HSE06 gives a vacant O site in orthorhombic ordered Mg<sub>0.5</sub>Zn<sub>0.5</sub>O (Pmc2<sub>1</sub>, no. 26) (Wyckoff site 2a, x = 0, y = 0.16, z = 0.62) (remark: further charges may be stable) a (0/2+) CTL above the VBM of 2.30 eV and a (0/2+) CTL below the CBM of 1.56 eV.

r2SCAN gives tetragonal AuAg<sub>3</sub>Sr (I4mm, no. 107) a mean Sr Bader volume of 19.6 Å^3, a mean Ag Bader volume of 22.5 Å^3 and a mean Au Bader volume of 27.4 Å^3.

r2SCAN+rVV10 predicts that tetragonal InPd<sub>2</sub>Ta (P4/mmm, no. 123) has a N(E) within ~0.2 eV of E<sub>F</sub> of 0.631 states/eV per atom and an average electron speed at the Fermi level of 5.111 10⁵ m/s.

r2SCAN predicts that hexagonal rubidium calcium carbonate fluoride (P-62m, no. 189) has an E<sub>f</sub> of -2.62 eV/atom.

r2SCAN predicts that tetragonal SnRu<sub>3</sub>Ti<sub>2</sub> (P4/mmm, no. 123) has a V/N of 15.1 Å^3/atom.

r2SCAN predicts that cubic FeP<sub>3</sub> (Im-3, no. 204) has a Re(ε) at 633 nm of 16 and an ε<sub>2</sub> at 633 nm of 6.6.

r2SCAN gives the (010) face of triclinic copper(II) selenite (P-1, no. 2) (O termination above O and Cu) a surface energy σ of 0.14 J/m^2.

r2SCAN gives rhombohedral K<sub>2</sub>PtI<sub>6</sub>O<sub>18</sub> (R-3, no. 148) a ⟨q<sub>Bader</sub>⟩(K) of 0.90 e, a ⟨q<sub>Bader</sub>⟩(Pt) of 1.71 e, a ⟨q<sub>Bader</sub>⟩(I) of 2.68 e and a ⟨q<sub>Bader</sub>⟩(O) of -1.09 e.